- SrZnO2(100) (Pnma) on an Al4SiC4(10-10) (P6_3mc) substrate: r²SCAN+rVV10 work of separation W_sep 1.86 J/m^2, shortest film–substrate distance 1.73 Å, interface dipole -0.67 eV
- Pt(111) (Fm-3m) on a MgI2(0001) (P-3m1) substrate: r²SCAN+rVV10 (remark: this method failed a lab check: work of separation) work of separation W_sep 0.518 J/m^2
- MnPt(001) (P4/mmm) on a HfH2(101) (I4/mmm) substrate: r²SCAN+rVV10 work of separation W_sep 3.69 J/m^2, shortest film–substrate distance 2.45 Å, contact potential difference (CPD) 1.38 eV
- Im-3m W(100) on Pnnm CaCl2(010): r²SCAN+rVV10 (remark: this method failed a lab check: work of separation) work of separation W_sep 0.83 J/m^2